Simulation summary

Crystal  Symmetry  Method  Remark  Net magnetic moment [μB/formula unit]
GdRhTe  Pnma, no. 62  DFT (r2SCAN)  the magnetic order is undecided  7.0
TiWO$_{5}$  Cmcm, no. 63  r2SCAN+U  -  0.00
Li$_{4}$CdP$_{2}$  P-4m2, no. 115  r2SCAN+rVV10  -  0.00
Co$_{2}$NiIn  I4/mmm, no. 139  revPBE  another spin order may be lower  3.30
MgCr$_{2}$O$_{4}$  Cmc2$_{1}$, no. 36  vdW-DF-C09  -  0.00
Mg(OH)Cl  P63mc  r2SCAN+rVV10  -  0.00
Y$_{2}$CdN  Cmcm, no. 63  DFT (r2SCAN)  -  0.00
YScIn  P6$_{3}$/mmc, no. 194  DFT (r2SCAN)  -  0.85
Fe$_{5}$SiAs  P4/mmm, no. 123  PBEsol+SOC  another spin order may be lower  8.90
Mg4MnSe2Te3  Imm2  r2SCAN+rVV10  not the ground state  5.0
PrFe$_{4}$B$_{4}$  P4$_{2}$/n, no. 86  DFT (r2SCAN)  4f moments left out  0.00
Ti$_{5}$C$_{2}$N$_{3}$  R-3m, no. 166  DFT (r2SCAN)  -  0.00
ScVCl$_{6}$  P-31c, no. 163  DFT (r2SCAN)  the magnetic order is undecided  0.00
EuYN$_{2}$  P4/mmm, no. 123  DFT (r2SCAN)  the magnetic order is undecided  6.0
Bi$_{2}$Rh$_{2}$O$_{7}$  Fd-3m, no. 227  DFT (r2SCAN)  the magnetic order is undecided  0.37
CrIr$_{2}$Zn  P4/mmm, no. 123  DFT (r2SCAN)  -  0.00
ErZrBi  P4/nmm  DFT (r2SCAN)  another spin order may be lower  2.55
HfMn3Fe3Si4Ge2  P1  DFT-PBEsol  not the ground state  8.54
BaMg$_{3}$In$_{9}$  C2/m, no. 12  DFT (r2SCAN)  -  0.00
RbNbS3  P63mc  HSEsol  -  0.00
Y$_{4}$FeGa$_{12}$  Im-3m, no. 229  DFT-PBE  -  1.43
ThFeCo$_{2}$Ni$_{2}$  Cmmm, no. 65  DFT (r2SCAN)  -  0.00
triple perovskite Ba$_{3}$NiNb$_{2}$O$_{9}$  -  r2SCAN+U  -  0.00
BeSnN$_{2}$  P3m1, no. 156  r2SCAN+rVV10  -  0.00